Simulation summary

* Ti2GeO2 (C2/m): DFT (r2SCAN) volume of the conventional unit cell 246.2 Å³, number of formula units Z 4
* NdCo2In (Pmma): PET-OMat-S (machine-learned potential) volume of the conventional unit cell 152.5 Å³, number of atoms in the cell 8